tetragonal Cu2AuSbSe4 [I-42m, No. 121] was studied in HISS, where its unit cell volume (16 atoms) equals 382.1 Å³ and its volume per atom equals 23.88 Å³.